Calculated properties

[DFT-PBEsol] Cr2MoRu in R-3m: calculated Eg = 0.00 eV
[r2SCAN + SOC] Cs2HgGeS4 in C2: r2SCAN+SOC band gap = 2.50 eV
[DFT (r2SCAN)] Sc3Ru in Immm, 99Ru Mössbauer spectrum: Ru Mössbauer shift δ (w.r.t. Ru metal) = 0.03 mm/s, eQV_zz(Ru) = 0.82 mm/s, principal component of the electric field gradient at the ruthenium site = 10.6 ×10²¹ V/m², Ru-site field-gradient asymmetry parameter = 0.98
[DFT (r2SCAN)] FrPuO4 in P4/mmm: V/N = 19.0 A^3/atom
[DFT (r2SCAN)] RhCu8Zn6 in R-3: plasma energy = 5.41 eV, rms Fermi velocity ⟨v_F²⟩^(1/2) = 6.32 ×10⁵ m/s, bulk resistivity × electron mean free path = 11.3 ×10⁻¹⁶ Ω m², minimum plasma energy ħω_p = 4.96 eV, maximum plasma frequency = 5.62 eV, ρλ product along the best axis = 10.8 ×10⁻¹⁶ Ω m²
[DFT (r2SCAN)] ThMg in Pm-3m: CIELAB a* − b* = 1.6
[DFT (r2SCAN)] MgSO3 in R-3: ΔHf = -2.02 eV atom⁻¹ [lab value: MgSO3 (phase not stated): formation enthalpy -1007.8 kJ/mol, or -2.089 eV/atom (298 K)]
[DFT (LDA)] RhSb, thin (001)-oriented layer, t ≈ 10 Å, outermost Sb atoms replaced with Ge: calculated Eg = 0.00 eV